Simulation summary

formula, space group, functional, result
zirconium tin germanide ZrSnGe, Cmcm, DFT-r2SCAN, volume of the conventional unit cell 251.9 Å³; number of atoms in the cell 12
S4Se2TiV2, P-3m1, r2SCAN+rVV10, volume of the conventional unit cell 172.7 Å³; number of formula units Z 1; volume per atom 19.19 Å³
CsK3 intermetallic, P4/mmm, DFT-PBE, volume of the conventional unit cell 336.1 Å³; number of formula units Z 1
FeGa2Al6 intermetallic, P-62m, DFT-r2SCAN, volume of the conventional unit cell 138.9 Å³; number of formula units Z 1
cesium tantalum iodide Cs2TaI6, Fm-3m, r2SCAN+rVV10, volume of the conventional unit cell (36 atoms) 1511 Å³
GdHI2, P63/mmc, r2SCAN+rVV10, volume of the conventional unit cell (8 atoms) 216.2 Å³
cesium lithium indium chloride Cs2LiInCl6, Fm-3m, PET-OMat-S (machine-learned potential), volume of the conventional unit cell (Z = 4) 1155 Å³
C3Si2W, P3m1, TPSS, volume of the conventional unit cell 67.28 Å³; number of formula units Z 1
ferroelectric lithium niobate, R3c, DFT-PBEsol, "volume of the conventional unit cell (hexagonal axes, Z = 6) 315.2 Å³"
Ba2CrHg6O24Os4Sc3, R-3, r2SCAN+rVV10, volume of the conventional unit cell (hexagonal axes) 1463 Å³; number of formula units Z 3
CoPt, R-3m, DFT-r2SCAN, volume of the conventional unit cell (hexagonal axes) 160.4 Å³; number of formula units Z 6
vanadium hafnium tantalum carbide V2HfTa2C5, Immm, PET-OMat-S (machine-learned potential), volume of the conventional unit cell 213.1 Å³; number of formula units Z 2
Ti2CO2, I-4m2, r2SCAN+rVV10, volume of the conventional unit cell (Z = 2) 124.2 Å³
GeSi, P63mc, DFT-PBEsol, volume of the conventional unit cell 169.7 Å³; number of formula units Z 4; volume per atom 21.21 Å³
InF3, R-3c, AM05, "volume of the conventional unit cell (hexagonal axes, 24 atoms) 340.9 Å³; volume per atom 14.20 Å³"
Cs2O8IBr, I-4m2, DFT-r2SCAN, volume of the conventional unit cell 509.7 Å³; number of atoms in the cell 24; volume per atom 21.24 Å³
delta′-NbN, P63/mmc, mBEEF, volume of the conventional unit cell (4 atoms) 41.95 Å³
In2Bi intermetallic, P-6m2, PET-MAD-S 1.6 (machine-learned potential), volume of the conventional unit cell 86.04 Å³; number of formula units Z 1; volume per atom 28.68 Å³
HfNb8O48Pb16Ti3Zn4, Cm, DFT-r2SCAN, volume of the conventional unit cell 2179 Å³; number of atoms in the cell 160; volume per atom 13.62 Å³
Pt2SSe3, P2/m, rev-vdW-DF2, volume of the conventional unit cell 241.8 Å³; number of formula units Z 2; volume per atom 20.15 Å³
lithium cuprate, Immm, r2SCAN+rVV10, volume of the conventional unit cell 95.90 Å³; number of atoms in the cell 10
ScW intermetallic, P4/nmm, PET-OMat-S (machine-learned potential), volume of the conventional unit cell 79.43 Å³; number of atoms in the cell 4; volume per atom 19.86 Å³
LiRhAl2 intermetallic, Fm-3m, r2SCAN+rVV10, volume of the conventional unit cell (16 atoms) 214.6 Å³; volume per atom 13.41 Å³
Sn13O10F6, C2/c, DFT-r2SCAN, volume of the conventional unit cell (Z = 4) 2449 Å³; volume per atom 21.11 Å³